Calculated properties

We ran r2SCAN meta-GGA on monoclinic RuAc<sub>2</sub>LiO<sub>6</sub> (P2<sub>1</sub>/c) and found that its avg. Bader charge (Li) is 0.90 e, its avg. Bader charge (Ac) is 2.29 e, its avg. Bader charge (Ru) is 2.05 e and its avg. Bader charge (O) is -1.26 e.
When NiHfTe (Cmcm) is calculated with r²SCAN+rVV10, the avg. Bader charge (Ni) is -1.01 e, the avg. Bader charge (Hf) is 1.67 e and the avg. Bader charge (Te) is -0.66 e.
When orthorhombic AgPd<sub>3</sub>La<sub>2</sub> (Pnma) is calculated with r2SCAN meta-GGA, the avg. Bader charge (La) is 1.50 e, the avg. Bader charge (Pd) is -0.88 e and the avg. Bader charge (Ag) is -0.35 e.
When W2O4(PO4) (P212121) is calculated with r²SCAN+U, the avg. Bader charge (W) is 3.16 e, the avg. Bader charge (P) is 3.93 e and the avg. Bader charge (O) is -1.28 e.
We ran r2SCAN meta-GGA on monoclinic Zn<sub>3</sub>Rh<sub>2</sub>Y<sub>2</sub> (C2/m) and found that its avg. Bader charge (Y) is 1.64 e, its avg. Bader charge (Rh) is -1.36 e and its avg. Bader charge (Zn) is -0.19 e.
We ran r2SCAN meta-GGA on tetragonal AuRbH<sub>3</sub> (I4/mmm) and found that its avg. Bader charge (Rb) is 0.84 e, its avg. Bader charge (Au) is -0.11 e and its avg. Bader charge (H) is -0.24 e.
When MnH2Cl2 (C2/m, #12) is calculated with r²SCAN+U+rVV10, the avg. Bader charge (Mn) is 1.45 e, the avg. Bader charge (H) is 0.00 e and the avg. Bader charge (Cl) is -0.72 e.
We ran r2SCAN meta-GGA on Sc4InGeN2 (P-6m2) and found that its avg. Bader charge (Sc) is 1.61 e, its avg. Bader charge (In) is -1.15 e, its avg. Bader charge (Ge) is -1.28 e and its avg. Bader charge (N) is -2.01 e.
We ran r²SCAN+U on tetragonal CrMg<sub>30</sub>CaO<sub>32</sub> (P4/mmm) and found that its avg. Bader charge (Ca) is 1.47 e, its avg. Bader charge (Mg) is 1.74 e, its avg. Bader charge (Cr) is 1.41 e and its avg. Bader charge (O) is -1.72 e.
We ran r2SCAN meta-GGA on tetragonal Pd<sub>3</sub>MgLa<sub>2</sub>P<sub>4</sub> (P-4m2) and found that its avg. Bader charge (La) is 1.64 e, its avg. Bader charge (Mg) is 1.62 e, its avg. Bader charge (Pd) is -0.43 e and its avg. Bader charge (P) is -0.90 e.
When tetragonal TiZnNa<sub>2</sub>O<sub>4</sub> (I-4) is calculated with r2SCAN meta-GGA, the avg. Bader charge (Na) is 0.87 e, the avg. Bader charge (Zn) is 1.30 e, the avg. Bader charge (Ti) is 2.20 e and the avg. Bader charge (O) is -1.31 e.
We ran r2SCAN meta-GGA on orthorhombic IrCeSi<sub>2</sub> (Cmcm) and found that its avg. Bader charge (Ce) is 1.56 e, its avg. Bader charge (Ir) is -2.18 e and its avg. Bader charge (Si) is 0.31 e.
When hexagonal Ga<sub>2</sub>Pd<sub>4</sub>ZrHf (P-6m2) is calculated with r2SCAN meta-GGA, the avg. Bader charge (Hf) is 1.84 e, the avg. Bader charge (Zr) is 1.79 e, the avg. Bader charge (Pd) is -1.06 e and the avg. Bader charge (Ga) is 0.30 e.
We ran r2SCAN meta-GGA on tetragonal InAg<sub>4</sub>Sr<sub>2</sub>Ge<sub>3</sub> (P-4m2) and found that its avg. Bader charge (Sr) is 1.42 e, its avg. Bader charge (Ag) is -0.45 e, its avg. Bader charge (In) is 0.20 e and its avg. Bader charge (Ge) is -0.42 e.
When tetragonal Sn<sub>3</sub>ZnMg<sub>4</sub> (P4/mmm) is calculated with r2SCAN meta-GGA, the avg. Bader charge (Mg) is 1.47 e, the avg. Bader charge (Zn) is -1.73 e and the avg. Bader charge (Sn) is -1.39 e.
When monoclinic GaCuTlF<sub>6</sub> (C2) is calculated with r²SCAN+U, the avg. Bader charge (Tl) is 0.94 e, the avg. Bader charge (Cu) is 1.44 e, the avg. Bader charge (Ga) is 2.18 e and the avg. Bader charge (F) is -0.76 e.
When orthorhombic CuZr<sub>4</sub>C<sub>2</sub> (Cmcm) is calculated with r2SCAN meta-GGA, the avg. Bader charge (Zr) is 1.55 e, the avg. Bader charge (Cu) is -1.83 e and the avg. Bader charge (C) is -2.18 e.
We ran r2SCAN meta-GGA on hexagonal Sc<sub>5</sub>Sb<sub>3</sub>N (P6<sub>3</sub>/mcm) and found that its avg. Bader charge (Sc) is 1.47 e, its avg. Bader charge (Sb) is -1.82 e and its avg. Bader charge (N) is -1.90 e.
When monoclinic IrRuY<sub>4</sub> (P2<sub>1</sub>/c) is calculated with r2SCAN meta-GGA, the avg. Bader charge (Y) is 1.44 e, the avg. Bader charge (Ru) is -2.86 e and the avg. Bader charge (Ir) is -2.90 e.
When Rb2KPbBr6 (P21/c) is calculated with r²SCAN+rVV10, the avg. Bader charge (Rb) is 0.86 e, the avg. Bader charge (K) is 0.83 e, the avg. Bader charge (Pb) is 1.31 e and the avg. Bader charge (Br) is -0.64 e.
When orthorhombic Ge<sub>2</sub>S<sub>3</sub> (Pnma) is calculated with r²SCAN+rVV10, the avg. Bader charge (Ge) is 1.16 e and the avg. Bader charge (S) is -0.78 e.
When Mn2Co4GaAl (P4/mmm) is calculated with r2SCAN meta-GGA, the avg. Bader charge (Mn) is 0.49 e, the avg. Bader charge (Co) is -0.78 e, the avg. Bader charge (Ga) is 0.21 e and the avg. Bader charge (Al) is 1.94 e.
We ran r²SCAN+rVV10 on OsSe2Cl12 (Fdd2) and found that its avg. Bader charge (Os) is 1.54 e, its avg. Bader charge (Se) is 1.30 e and its avg. Bader charge (Cl) is -0.35 e.
When monoclinic CsGdN<sub>4</sub>H<sub>8</sub> (Cc) is calculated with r2SCAN meta-GGA, the avg. Bader charge (Cs) is 0.84 e, the avg. Bader charge (Gd) is 2.14 e, the avg. Bader charge (N) is -1.37 e and the avg. Bader charge (H) is 0.31 e.
We ran r2SCAN meta-GGA on L21 Rh<sub>2</sub>MnTi and found that its avg. Bader charge (Ti) is 1.53 e, its avg. Bader charge (Mn) is 0.72 e and its avg. Bader charge (Rh) is -1.13 e.
When orthorhombic ZrPaLiSe<sub>4</sub> (Imma) is calculated with r²SCAN+rVV10, the avg. Bader charge (Li) is 0.89 e, the avg. Bader charge (Pa) is 2.06 e, the avg. Bader charge (Zr) is 1.87 e and the avg. Bader charge (Se) is -1.20 e.
We ran r2SCAN meta-GGA on monoclinic AsIO<sub>5</sub> (Cc) and found that its avg. Bader charge (As) is 2.86 e, its avg. Bader charge (I) is 2.81 e and its avg. Bader charge (O) is -1.13 e.
When rhombohedral NbTa<sub>3</sub>Li<sub>4</sub>O<sub>12</sub> (R3) is calculated with r2SCAN meta-GGA, the avg. Bader charge (Li) is 0.91 e, the avg. Bader charge (Ta) is 3.03 e, the avg. Bader charge (Nb) is 2.90 e and the avg. Bader charge (O) is -1.30 e.
We ran r2SCAN meta-GGA on monoclinic W<sub>6</sub>AlK<sub>5</sub>O<sub>22</sub> (C2) and found that its avg. Bader charge (K) is 0.89 e, its avg. Bader charge (Al) is 2.58 e, its avg. Bader charge (W) is 3.04 e and its avg. Bader charge (O) is -1.15 e.
We ran r²SCAN+rVV10 on rhombohedral GaLuSe<sub>2</sub> (R-3m) and found that its avg. Bader charge (Lu) is 1.88 e, its avg. Bader charge (Ga) is 0.59 e and its avg. Bader charge (Se) is -1.24 e.
When hexagonal Ta<sub>2</sub>TiB<sub>6</sub> (P6/mmm) is calculated with r2SCAN meta-GGA, the avg. Bader charge (Ti) is 1.49 e, the avg. Bader charge (Ta) is 1.54 e and the avg. Bader charge (B) is -0.76 e.
When Mg3Pt2Ag (Cmmm) is calculated with r2SCAN meta-GGA, the avg. Bader charge (Mg) is 1.61 e, the avg. Bader charge (Pt) is -1.97 e and the avg. Bader charge (Ag) is -0.89 e.